First-principles data

r2SCAN+rVV10 gives monoclinic calcium bismuth iodide CaBi2I4 in P2_1/m, No. 11 a crystallographic density Dx of 5.55 g/cm^3, a decomposition energy (negative if stable) of 31 meV atom⁻¹ and a cohesive energy of 2.83 eV per atom.
DFT (r2SCAN) predicts that L10 TiIr has a crystallographic density Dx of 13.41 g/cm^3, a decomposition energy (negative if stable) of 24 meV atom⁻¹, a cohesive energy of 6.84 eV per atom and a N(EF) of 0.93 per eV per atom.
DFT (r2SCAN) gives trigonal Fe-Ir-Al compound Fe3Ir4Al in P-3m1, No. 164 a crystallographic density Dx of 14.89 g/cm^3, a decomposition energy (negative if stable) of 3 meV atom⁻¹, a cohesive energy of 6.17 eV per atom and a N(EF) of 0.29 per eV per atom.
DFT (r2SCAN) gives tetragonal cesium sodium lead telluride Cs2Na2PbTe4 in P4_2/mcm, No. 132 a crystallographic density Dx of 4.20 g/cm^3, a decomposition energy (negative if stable) of 75 meV atom⁻¹ and a cohesive energy of 2.61 eV per atom.
DFT (r2SCAN) predicts that anticotunnite Na2S has a crystallographic density Dx of 2.04 g/cm^3, a decomposition energy (negative if stable) of 35 meV atom⁻¹ and a cohesive energy of 2.94 eV per atom. In the lab, Na2S (Fm-3m) shows a density of 1.86 g/cm³ (298 K) and a cohesive energy of 208 kcal/mol (298 K).
DFT (r2SCAN) predicts that tetragonal Zr10Fe10Si10H9 in P-4, No. 81 has a crystallographic density Dx of 6.06 g/cm^3, a decomposition energy (negative if stable) of -2 meV atom⁻¹, a cohesive energy of 4.99 eV per atom and a N(EF) of 0.25 per eV per atom.
DFT (r2SCAN) gives orthorhombic yttrium gallium oxide Y3GaO6 in Cmc2_1, No. 36 a crystallographic density Dx of 5.42 g/cm^3 and a cohesive energy of 6.67 eV per atom.
r2SCAN+U predicts that tetragonal cesium cobalt iron oxide Cs3Co3FeO8 in P-4, No. 81 has a crystallographic density Dx of 4.42 g/cm^3.
DFT (r2SCAN) predicts that orthorhombic Hf-Co-Be compound HfCo6Be6 in Immm, No. 71 has a crystallographic density Dx of 7.07 g/cm^3, a decomposition energy (negative if stable) of 125 meV atom⁻¹, a cohesive energy of 4.52 eV per atom and a N(EF) of 0.47 per eV per atom.
DFT (r2SCAN) gives tetragonal Ca-Ir-Ga compound CaIr4Ga4 in I4/mmm, No. 139 a crystallographic density Dx of 12.42 g/cm^3, a cohesive energy of 5.23 eV per atom and a N(EF) of 0.314 per eV per atom.
r2SCAN+rVV10 gives rhombohedral strontium lead iodide Sr2PbI6 in R-3m, No. 166 a crystallographic density Dx of 4.76 g/cm^3, a decomposition energy (negative if stable) of 12 meV atom⁻¹ and a cohesive energy of 3.27 eV per atom.
DFT (PBEsol) predicts that monoclinic cobalt sulfide CoS2 in C2/m, No. 12 has a crystallographic density Dx of 4.90 g/cm^3 and a N(EF) of 0.48 per eV per atom. Experiment gives CoS2 (cattierite, Pa-3) a density of 4.8213 g/cm³ (X-ray density).
DFT (r2SCAN) predicts that hexagonal barium iron oxide BaFeO3 in P6_3mc, No. 186 has a crystallographic density Dx of 6.19 g/cm^3 and a cohesive energy of 5.28 eV per atom. Experiment gives BaFeO3 (perovskite type) a density of 6.303 g/cm³ (X-ray cell volume).
r2SCAN+rVV10 gives trigonal cesium copper oxide CsCu3O2 in P-3m1, No. 164 a crystallographic density Dx of 4.88 g/cm^3, a decomposition energy (negative if stable) of 3 meV atom⁻¹ and a cohesive energy of 3.96 eV per atom.
r2SCAN+rVV10 gives tetragonal rubidium zirconium iodide Rb2ZrI6 in P4/mnc, No. 128 a crystallographic density Dx of 4.51 g/cm^3, a decomposition energy (negative if stable) of -54 meV atom⁻¹ and a cohesive energy of 3.22 eV per atom.
vdW-DF3-opt2 predicts that orthorhombic TaTcO4Cl4 in Amm2, No. 38 has a crystallographic density Dx of 3.92 g/cm^3 and a decomposition energy (negative if stable) of 49 meV atom⁻¹.
DFT (r2SCAN) gives hexagonal barium indium aluminum oxide Ba2InAlO5 in P6_3/mmc, No. 194 a crystallographic density Dx of 5.61 g/cm^3, a decomposition energy (negative if stable) of 18 meV atom⁻¹ and a cohesive energy of 5.48 eV per atom.
DFT (r2SCAN) predicts that CsFeRuAs2 in Pmma has a crystallographic density Dx of 6.01 g/cm^3, a decomposition energy (negative if stable) of 3 meV atom⁻¹, a cohesive energy of 3.92 eV per atom and a N(EF) of 0.33 per eV per atom.
DFT (r2SCAN) gives hexagonal uranium nickel hydride UNi2H6 in P6/mmm, No. 191 (treated as non-magnetic) a crystallographic density Dx of 9.20 g/cm^3, a cohesive energy of 3.37 eV per atom and a N(EF) of 0.803 per eV per atom.
DFT (PBE) gives sulvanite-type Cu3TaSe4 a crystallographic density Dx of 6.07 g/cm^3, a decomposition energy (negative if stable) of -99 meV atom⁻¹ and a cohesive energy of 4.17 eV per atom.
DFT (PBE) predicts that spinel Ag2MoO4 has a crystallographic density Dx of 5.94 g/cm^3, a decomposition energy (negative if stable) of 6 meV atom⁻¹ and a cohesive energy of 4.58 eV per atom. Experimentally, it has a density of 6.18 g/cm³ (cubic, 298 K).
DFT (r2SCAN) gives orthorhombic vanadium chromium boride VCrB3 in Cmcm, No. 63 a crystallographic density Dx of 5.64 g/cm^3, a decomposition energy (negative if stable) of 5 meV atom⁻¹ and a cohesive energy of 5.98 eV per atom.
DFT (r2SCAN) gives orthorhombic potassium lithium zirconium fluoride KLiZrF6 in Cmcm, No. 63 a crystallographic density Dx of 3.13 g/cm^3 and a cohesive energy of 5.13 eV per atom.
DFT (r2SCAN) predicts that hexagonal Sc-Ag-Sn compound ScAgSn in P6_3mc, No. 186 has a crystallographic density Dx of 6.99 g/cm^3, a decomposition energy (negative if stable) of -50 meV atom⁻¹, a cohesive energy of 3.89 eV per atom and a N(EF) of 0.17 per eV per atom.